Compound, Functional, Remark, Result, expt.
AgMg/HfO2 gate stack, r2SCAN with HSE06 band edges, a learned potential made the glass; doubtful, hole barrier height 4.446 eV, -
amorphous B0.9Si0.1O1.55 on GaN, r2SCAN with hybrid band edges, a learned potential made the glass, valence band offset ΔEv (positive if lower in B0.9Si0.1O1.55) 3.035 eV, -
largely disordered Sr3Nb/HfO2 gate stack, r2SCAN with HSE06 band edges, a learned potential made the glass; doubtful, hole barrier height 4.576 eV, -
crystalline Hf3TiN4 on amorphous Al2O3 with 2 O/nm² between them, r2SCAN with HSE06 band edges, a learned potential made the glass; doubtful, hole barrier height 4.40 eV, -
"crystalline Ru3Ir/Al2O3 gate stack, with 4.5 interfacial O atoms per nm²", r2SCAN with HSE06 band edges, a learned potential made the glass; doubtful, hole barrier height 2.80 eV, -
Y0.8Ta0.2O1.7/4H-SiC, r2SCAN with hybrid band edges, a learned potential made the glass, valence band offset ΔEv (positive if lower in Y0.8Ta0.2O1.7) 2.632 eV, -
amorphous Ge0.9Zr0.1O2 on GaN, r2SCAN with hybrid band edges, a learned potential made the glass, valence band offset ΔEv (positive if lower in Ge0.9Zr0.1O2) 1.99 eV, -
Y0.7Ta0.3O1.8/GaN, r2SCAN with hybrid band edges, a learned potential made the glass, valence band offset ΔEv (positive if lower in Y0.7Ta0.3O1.8) 1.273 eV, -
Nd2O3/GaN, r2SCAN with hybrid band edges, a learned potential made the glass; 4f levels left out, valence band offset ΔEv (positive if lower in Nd2O3) 0.129 eV, -
Os3Pt/HfO2 gate stack, r2SCAN with HSE06 band edges, a learned potential made the glass; doubtful, hole barrier height 3.191 eV, -
BaLu on amorphous Al2O3, r2SCAN with HSE06 band edges, a learned potential made the glass; doubtful, hole barrier height 5.155 eV, -
amorphous Dy0.7Mg0.3O1.35 on GaN, r2SCAN with hybrid band edges, a learned potential made the glass; 4f levels left out, valence band offset ΔEv (positive if lower in Dy0.7Mg0.3O1.35) 1.052 eV, -
W/SiO2 gate stack, r2SCAN with HSE06 band edges, a learned potential made the glass; doubtful, hole barrier height 5.00 eV, -
crystalline Ti3WN4/HfO2 gate stack, r2SCAN with HSE06 band edges, a learned potential made the glass; doubtful, hole barrier height 4.348 eV, -
"largely disordered Zr3Ru/HfSiO4 gate stack, with 2 interfacial O atoms per nm²", r2SCAN with HSE06 band edges, a learned potential made the glass; doubtful, hole barrier height 5.056 eV, -
Y2O3/Si(001), r2SCAN with hybrid band edges, a learned potential made the glass; this method failed its lab check, valence band offset ΔEv (positive if lower in Y2O3) 2.94 eV; internal photoemission barrier 2.65 eV, "the interface of Si with Y2O3: valence band offset = 1.6 eV (in size, film, XPS)"
Zr3Al/Al2O3 gate stack, r2SCAN with HSE06 band edges, a learned potential made the glass; doubtful, hole barrier height 4.75 eV, -
crystalline Nb3ZrN4/Al2O3 gate stack, r2SCAN with HSE06 band edges, a learned potential made the glass; doubtful, hole barrier height 3.181 eV, -
amorphous Si3N4 on 4H-SiC, r2SCAN with hybrid band edges, a learned potential made the glass, valence band offset ΔEv (positive if lower in Si3N4) 0.378 eV, "the interface of SiC with Si3N4: valence band offset = 0.6 eV (SiC's edge is the higher, film, 6H-SiC (0001) with graphene interlayer, XPS)"
MoTi/Al2O3 gate stack, r2SCAN with HSE06 band edges, a learned potential made the glass; doubtful, hole barrier height 4.562 eV, -
Ru3Al/HfO2 gate stack, r2SCAN with HSE06 band edges, a learned potential made the glass; doubtful, hole barrier height 3.65 eV, -
Al3Pb/Al2O3 gate stack, r2SCAN with HSE06 band edges, a learned potential made the glass; doubtful, hole barrier height 4.73 eV, -
NbY/HfO2 gate stack, r2SCAN with HSE06 band edges, a learned potential made the glass; doubtful, hole barrier height 4.58 eV, -
amorphous Si0.6Sc0.4O1.8 on GaN, r2SCAN with hybrid band edges, a learned potential made the glass, valence band offset ΔEv (positive if lower in Si0.6Sc0.4O1.8) 1.48 eV, -
La3Mg/SiO2 gate stack, r2SCAN with HSE06 band edges, a learned potential made the glass; doubtful, hole barrier height 6.00 eV, -
largely disordered PtTl on amorphous HfO2 with 2 O/nm² between them, r2SCAN with HSE06 band edges, a learned potential made the glass; doubtful, hole barrier height 2.671 eV, -
Ga0.8Al0.2O1.5/GaN, r2SCAN with hybrid band edges, a learned potential made the glass, valence band offset ΔEv (positive if lower in Ga0.8Al0.2O1.5) 1.264 eV, -
GeMgO3/GaN, r2SCAN with hybrid band edges, a learned potential made the glass, valence band offset ΔEv (positive if lower in GeMgO3) 1.457 eV, -
"crystalline NbTaN2/Al2O3 gate stack, with 2 interfacial O atoms per nm²", r2SCAN with HSE06 band edges, a learned potential made the glass; doubtful, hole barrier height 4.10 eV, -
crystalline MoC on amorphous HfO2, r2SCAN with HSE06 band edges, a learned potential made the glass; doubtful, hole barrier height 3.831 eV, -
W3Tl/HfO2 gate stack, r2SCAN with HSE06 band edges, a learned potential made the glass; doubtful, hole barrier height 3.66 eV, -
Y0.6Zn0.4O1.3/GaN, r2SCAN with hybrid band edges, a learned potential made the glass, valence band offset ΔEv (positive if lower in Y0.6Zn0.4O1.3) 1.215 eV, -